DFT results

NbPt4 (I4/m) was studied in GGA-PBEsol, where its wavenumber of the lowest-lying optical phonon at the Brillouin zone centre (negative if imaginary) equals 103.9 cm-1. Hf$_4$AuZn (Cmmm, #65) was studied in GGA-PBEsol, where its wavenumber of the lowest-lying optical phonon at the Brillouin zone centre (negative if imaginary) equals 66.23 cm-1. Within r²SCAN, ordered Ga$_{0.75}$Al$_{0.25}$P$_{0.25}$Sb$_{0.75}$ (Cm, #8) (-1% biaxial strain in the (010) plane) is found to have a wavenumber of the lowest-lying optical phonon at the Brillouin zone centre (negative if imaginary) of 50.78 cm-1. ScTiP$_2$ (R$\bar{3}$m, #166) was studied in r²SCAN, where its wavenumber of the lowest-lying optical phonon at the Brillouin zone centre (negative if imaginary) equals 195.5 cm-1.